Calculated properties

Compound & Symmetry & System & Theory & Calculated bandgap energy [eV] & expt. \\
\hline
aluminum nitride & R3m & external pressure of 2.5 GPa & HSE06 hybrid DFT & 5.1 & AlN (P63mc) at ambient pressure: band gap = 5.9 eV \\
strontium copper scandium selenide SrCuScSe3 & Cmcm & - & r2SCAN meta-GGA & 0.9 & - \\
HgGe2O5 & P-1 & - & HSE06 hybrid DFT & 2.6 & - \\
copper silicide Cu4Si & Cmcm & - & r2SCAN meta-GGA & 0.0 & - \\